r2SCAN predicts that CuPd5V4 (P4/m) has a largest local moment of 2.00 Bohr magnetons, a magnetization of 0.00 T, a magnitude of the spin polarisation of the Fermi-level density of states of 0.00 % and an energy of the lowest non-ferromagnetic order relative to the ferromagnetic state of -118 meV per magnetic atom.
r2SCAN predicts that MnPdRhSe4 (Cm) has an elastic constant C11 of 88.3 GPa, an elastic constant C12 of 47.9 GPa, an elastic constant C13 of 44.5 GPa, an elastic constant C22 of 127 GPa, an elastic constant C23 of 61.7 GPa and an elastic constant C33 of 105 GPa.
HSE06 gives Ag vacancy in Ag2ZnGeSe4 (I-4) (site 2c at 0 0.5 0.25) a (0/-1) defect level above the top of the valence band of 0.04 eV and a (0/-1) defect level below the bottom of the conduction band of 1.21 eV.
r2SCAN + SOC predicts that electrons in Mg4SSe3 (Pm-3m) has a maximum PF/τ at 300 K with a Seebeck coefficient of at least 100 μV/K in magnitude of 2.9 ×10¹⁰ W/(m K² s) and a maximum PF/τ at 600 K with a Seebeck coefficient of at least 100 μV/K in magnitude of 17 ×10¹⁰ W/(m K² s).
r2SCAN+rVV10 with HSE06 band edges gives an antimony dopant on a tin site in Ba3S4SnTe (Cmcm) (at the defect's most favorable μ limit) (remark: further charges may be stable) a ΔH_f (E_F = E_VBM + E_g/2) of 1.07 eV.
r2SCAN predicts that YHf7TaAl3 (P4mm) (remark: the magnetic order is undecided) has a largest local moment of 0.11 Bohr magnetons, a magnetization of 0.03 T, a magnitude of the spin polarisation of the Fermi-level density of states of 1 % and an energy of the lowest non-ferromagnetic order relative to the ferromagnetic state of 1.2 meV per magnetic atom.
r2SCAN with HSE06 band edges predicts that a fluorine dopant on an oxygen site in rubidium dihydrogen phosphite (RbH2PO3) (P2_1/c) (4e site (0.45, 0.51, 0.85)) (remark: further charges may be stable) has a zero-phonon energy for hole capture at a centre of charge -1 of 4.36 eV, a lattice reorganization energy λ (h⁺ capture, initial q = -1) of 2.36 eV, an average vibrational quantum for hole capture by a center of charge -1 of 71 meV, a lower-bound Huang-Rhys factor for capture of a hole by the defect with charge -1 of 33.3, a classical barrier height E_b for nonradiative h⁺ capture at q = -1 of 0.42 eV and a PL band maximum ħω_max for radiative capture of a VBM hole in charge state -1 of 2.00 eV.
r2SCAN gives IrNbPtV (Pmmm) a ρλ product along the least favorable axis of 11.6 ×10⁻¹⁶ Ω m².
r2SCAN predicts that MgRh9V2 (P4/mmm) has a mean Bader basin volume V_Bader of Mg of 5.0 Å3, a mean Bader basin volume V_Bader of V of 9.0 Å3 and a mean Bader basin volume V_Bader of Rh of 15.7 Å3.
r2SCAN gives a neutral O vacancy in FrSbO3 (P-1) (30-atom cell, from the pure elements) (remark: doubtful: this method may have relaxed the cell to another structure than the given one) a formation enthalpy of 3.84 eV.
Boltzmann transport at a constant relaxation time (r2SCAN's bands fitted to HSE06's, with spin-orbit coupling) predicts that pyrite-type CdSe2 (temperature: 600, bands: hse06, doping: 19) has a thermopower at 600 K for 10¹⁹ cm⁻³ hole doping within the constant scattering time approximation of 419 μV K⁻¹, a conductivity mass of holes (p = 10¹⁹ cm⁻³, T = 600 K) of 0.49 m_0, a N_v*K* (p-type, 10¹⁹ cm⁻³, 600 K) of 4.3, a maximum p-type power factor at 600 K (τ = 10 fs) of 35.0 μW/(cm K²), a doping-optimized p-type power factor along the most favorable axis at 600 K for a 10 fs scattering time of 35.0 μW/(cm K²) and a p-type power factor anisotropy at 600 K (best-axis peak over worst-axis value at the same doping) of 1.0.
r2SCAN with HSE06 band edges predicts that a potassium dopant on a cesium site in CsH5N2 (Pnma) (chemical potentials set by the host's decomposition products) has a ΔH_f (E_F = E_VBM + E_g/2) of 0.23 eV.
r2SCAN predicts that Fe2GeNb4 (Cmmm) has a formation energy from the elements of -0.20 eV/atom.
r2SCAN gives Ga2VZr6 (P-62m) a d(log moment)/d(log volume) of 11.1 and a bulk modulus B of 89.5 GPa.
r2SCAN predicts that bismuth indate (BiInO3) (C2/c) has an electron DOS effective mass of 0.89 m_0, a conduction-band effective DOS at 300 K of 2.1e+19 cm⁻³, an energy difference between the first and second conduction bands of 0.22 eV, a valence-band hole effective mass of 4.0 m_0, a m_dh* of 9.0 m_0 and a N_v at 300 K of 6.8e+20 cm⁻³.
r2SCAN+U shifted to the HSE06 gap predicts that MnO8Sb2Ti (Cmmm) has a refractive index along the a axis at 589 nm of 2.42, a refractive index n_b at 589 nm of 2.42 and a refractive index for 589 nm light polarised parallel to the c-axis of 2.41.
PBEsol predicts that Cd4MgS2Se3 (R3m) has an electron effective mass m* of 0.10 m_0.
PBEsol predicts that NbTi (110) (P4/mmm) (film thickness 12.1 Å) has an E_vac − E_F of 4.75 eV.
r2SCAN gives BFrH4 (F-43m) an energy offset between the first and second valence bands of 0.00 eV.
diffusion Monte Carlo on cohesion (with LDA's fixed nodes, against r2SCAN) gives diarsenic pentaselenide (As2Se5) (P2_1/c) a DMC correction to the cohesive energy of -0.08 eV/atom.
r2SCAN gives Li14N6O3P2 (P-3) a 3p-projected electron count per P site in the occupied bands of 1.3, an occupied P 3p band center relative to the valence band maximum of -4.91 eV, a 2p-projected electron count per O site in the occupied bands of 5.3, an occupied O 2p band center relative to the valence band maximum of -3.68 eV, a 2p-projected electron count per N site in the occupied bands of 4.7 and an occupied N 2p band center relative to the valence band maximum of -2.07 eV.
HSE06 predicts that Ta2Ir (I4/mcm) has a DOS near E_F (about ±0.2 eV) of 0.732 states/eV per atom.
r2SCAN gives Ca4Ni (Pm-3m) a real part of the dielectric function at 633 nm of -7.8 and an imaginary part of the dielectric function at 633 nm of 8.4.
r2SCAN+rVV10 with HSE06 band edges predicts that Cu on La's site in La3CuSnSe7 (P63) (in the growth that favours it most) has a defect formation energy at the valence band maximum (q = -1) of 2.69 eV and a defect formation energy at the valence band maximum (q = -2) of 3.47 eV.
r2SCAN + SOC gives SrAg2Te2 (Pnma) a spin splitting of the valence band of 0.00 meV, a spin-splitting parameter α of the valence band of 0.00 eV Å, a spin splitting Δ_CB of 0.00 meV and a spin-splitting coefficient α for conduction electrons of 0.00 eV Å.
r2SCAN predicts that Ca2Ga2S3Se2 (Pbca) has an atomic volume of 24.8 A^3/atom.
HSE06 gives CGdPRu2 (Cmcm) a calculated energy gap of 0.00 eV.
HSE06 gives P substituting for Se (site 2 of 2) in Sn6Sb2TeSe3 (P-1) (1 in 9) (remark: doubtful: the cells may differ in a second way, such as a distortion that only some of them made, so their differences needn't come from the stated change) a substitution energy of 0.78 eV.
HSE06 predicts that an oxygen dopant on an antimony site in CdGaSSb (R3m) has a (+1/0) defect level above the top of the valence band of 0.90 eV and a (+1/0) defect level below the bottom of the conduction band of 0.01 eV.
HSE12s predicts that Au4Ba3La (P4/mmm) has a DOS near E_F (about ±0.2 eV) of 0.655 states/eV per atom.
r2SCAN+rVV10 predicts that C16H14O2 (P21212) has an energy above the convex hull of 174 meV atom⁻¹, a cohesive energy of 5.18 eV/atom and a ρ of 1.36 g cm⁻³.
r2SCAN+rVV10 gives AgRb2S4Ta (Fddd) a formation energy from the elements of -1.21 eV/atom.